DFT results

formula & symmetry & system & functional & remark & result \\
\hline
ZrSeS & P3m1 & - & revTPSS & - & ΔEf -1.50 eV/atom \\
CrNi2Pd6 & Fmmm & - & r2SCAN meta-GGA & - & nearest-neighbour Ni–Pd distance 2.57 Å; nearest-neighbour Cr–Pd distance 2.61 Å \\
crystalline Pt/amorphous ZrO2 gate stack, with 7 interfacial O atoms per nm² & - & - & r2SCAN with HSE06 band edges & a learned potential made the glass; doubtful & EF − Ev at the interface 1.246 eV \\
CaTm2S4 & Pnma & absolute temperature 300 K & r2SCAN meta-GGA & - & lattice thermal conductivity along the a axis 3.0 W/m·K; b-axis lattice thermal conductivity 5.3 W/m·K; lattice thermal conductivity along [001] 2.6 W/m·K \\